Computed values

## SrSi2S5 (Fd-3m)
r²SCAN results
atomic volume: 24 Å3/atom